DFT results

formula	symmetry	method	result
Pb2HgSnTe3Se	Pm	r²SCAN	cell volume V (8 atoms) 264.2 Å³
Ga4SbAs2P	P-42m	LDA	unit cell volume 183.0 Å³; number of formula units Z 1
TiGeO4	P63mc	WC	cell volume V 275.4 Å³; number of atoms in the cell 12
BaZnBiF	P4/nmm	r²SCAN+rVV10	cell volume V 196.5 Å³; number of atoms in the cell 8
ZrVTi2Ge2Si6	C2	GGA-PBEsol	unit cell volume 346.7 Å³; number of formula units Z 2
Ca3MgTe4	Cmmm	r²SCAN+rVV10	volume of the unit cell 487.8 Å³; number of atoms in the cell 16
SnSiGe2	Cm	GFN1-xTB (tight binding)	unit cell volume 403.7 Å³; number of formula units Z 4; volume per atom 25.23 Å³
MgCu2	P63/mmc	r²SCAN+D3(BJ)-ATM	cell volume (Z = 4) 166.1 Å³
Mo3SiC4	P-43m	TPSS	unit cell volume (Z = 1) 98.31 Å³
Ba4MnTaO8	Cmmm	PBE+U	unit cell volume 453.9 Å³; number of atoms in the cell 28
Ir2CuNi	Pmm2	PET-OMat-S (machine-learned potential)	cell volume V 52.55 Å³; number of atoms in the cell 4
TiTa	R-3m	MACE-MPA-0 (machine-learned potential)	unit cell volume (hexagonal axes, 6 atoms) 106.7 Å³; volume per atom 17.79 Å³
galena (PbS)	Fm-3m	HSE	unit cell volume 212.3 Å³; number of atoms in the cell 8
CaFe2O4-type CaGa2O4	-	GFN1-xTB (tight binding)	conventional cell volume 295.4 Å³; number of atoms in the cell 28
Sn3SeS2	Pnma	r²SCAN+rVV10	unit cell volume (Z = 4) 611.5 Å³; volume per atom 25.48 Å³
HgP4	P21/c	LDA	unit cell volume (Z = 2) 202.7 Å³